Computed values

| crystal | space group | functional | remark | result |
|---|---|---|---|---|
| Cs4Mn2O5 | Cm, monoclinic | PBE+U | another spin order may be lower | total magnetic moment per formula unit 8.00 μB |
| UCuGa | P63mc, hexagonal | r²SCAN | - | magnetic moment 0.00 μB per formula unit |